First-principles data

Formula	Symmetry	Theory	Remark	Result
AlS6ScY2	No. 146	DFT-PBEsol	-	orientationally averaged effective hole mass (harmonic average) 0.496 m₀; Voigt–Reuss–Hill shear modulus 28.93 GPa; modulus of elasticity (Hill average) 77.20 GPa; c11 127.5 GPa; c12 76.01 GPa
Cl2OZn2	No. 164	TASK	doubtful	orientationally averaged effective hole mass (harmonic average) 1.148 m₀